DFT results

| Formula | Space group | Theory | Result |
|---|---|---|---|
| Ga3Sc2La | P4/mmm | DFT (r2SCAN) | unit cell volume (6 atoms) 126.7 Å³ |
| Zn2CuRhBa4 | P-6m2 | r²SCAN+rVV10 | volume of the unit cell 291.4 Å³; number of atoms in the cell 8 |
| Rh3BaGe2 | P6/mmm | DFT (PBEsol) | volume of the conventional unit cell (Z = 1) 107.0 Å³ |
| h-BN | P63/mmc | r²SCAN+rVV10 | volume of the conventional unit cell (4 atoms) 35.03 Å³; volume per atom 8.758 Å³ |
| GaZnAg2Sc4 | R-3m | MACE-MPA-0 (machine-learned potential) | unit cell volume (hexagonal axes) 472.0 Å³; number of formula units Z 3 |
| K2CaMg5Si8O24H2 | C2 | DFT (r2SCAN) | unit cell volume 938.3 Å³; number of atoms in the cell 84 |
| Co2Ni3Al5 | Cmmm | EAM (force field) | unit cell volume (Z = 2) 264.4 Å³ |
| CoCd3Se3S | Amm2 | PET-OMat-S (machine-learned potential) | unit cell volume 425.6 Å³; number of atoms in the cell 16 |